When monoclinic La₂VO₅ in P2₁/m is calculated with r²SCAN+U, the unit cell volume is 244.8 Å³ and the number of formula units Z is 2.